{"formula": "CuGeAsTe", "sg": "Pca2_1, No. 29", "case": "temperature: 300", "xc": "Boltzmann equation in PET-MAD, on a structure that the potential relaxed and DFT didn't", "mean frequency-normalised phonon linewidth at 300 K from MLIP-based Boltzmann transport [%]": 1.15, "ratio of coherences' conductivity κ_C to total lattice thermal conductivity at 300 K (Boltzmann equation, machine-learned force field) [%]": 1.65, "fractional four-phonon scattering rate Γ_4/Γ_tot of heat-carrying phonons at 300 K from the Boltzmann transport equation (BTE) using an ML interatomic potential [%]": 11.3, "phonon mean free path at 50% cumulative lattice thermal conductivity at 300 K (BTE, machine-learning potential) [nm]": 77.3}
{"formula": "Fe2F5", "sg": "P-1", "case": "temperature: 300", "xc": "Boltzmann equation in PET-OMat, on a structure that the potential relaxed and DFT didn't", "mean frequency-normalised phonon linewidth at 300 K from MLIP-based Boltzmann transport [%]": 5.17, "ratio of coherences' conductivity κ_C to total lattice thermal conductivity at 300 K (Boltzmann equation, machine-learned force field) [%]": 25.98, "fractional four-phonon scattering rate Γ_4/Γ_tot of heat-carrying phonons at 300 K from the Boltzmann transport equation (BTE) using an ML interatomic potential [%]": 17.5, "phonon mean free path at 50% cumulative lattice thermal conductivity at 300 K (BTE, machine-learning potential) [nm]": 4.8}
{"formula": "thallium barium telluride Tl4BaTe3", "sg": "P4/ncc, No. 130", "case": "temperature: 300", "xc": "Boltzmann equation in PET-MAD, on a structure that the potential relaxed and DFT didn't", "mean frequency-normalised phonon linewidth at 300 K from MLIP-based Boltzmann transport [%]": 7.04}